Calculated properties

trigonal MgAlPTe (P3m1); r2SCAN meta-GGA; total spin moment 0.00 μB/formula unit
orthorhombic Hf2ZnB2 (Cmmm); r2SCAN meta-GGA; total magnetic moment 0.00 μB/formula unit
rhombohedral VCoRu3Al3 (R-3m); r2SCAN meta-GGA; magnetic moment 0.00 μB/formula unit
orthorhombic CaNiSi2 (Cmcm); r²SCAN+rVV10; magnetic moment 0.00 μB per formula unit
orthorhombic SrTa2N4 (Cmcm); r2SCAN meta-GGA; net magnetisation 0.00 μB per formula unit
tetragonal Er2MgGa2 (P4/mbm); r2SCAN meta-GGA (remark: 4f moments left out); net magnetic moment 0.00 μB/formula unit
CoCuAgAl2 (Cmcm); DFT-LDA (remark: another spin order may be lower); net moment per formula unit 1.56 μB
tetragonal Li3Pt2H3 (I4/mmm); r2SCAN meta-GGA; net moment 0.00 μB/formula unit
orthorhombic Sc3BiSb2 (Cmcm); r2SCAN meta-GGA; total spin moment per formula unit 0.00 μB
cubic perovskite SrNbO3; r2SCAN meta-GGA; total magnetization per formula unit 0.00 μB
trigonal BiCl (P-3m1); optB86b-vdW; magnetic moment 0.00 μB/formula unit
chalcopyrite-type CuPN2; r²SCAN+rVV10; magnetic moment 0.00 μB per formula unit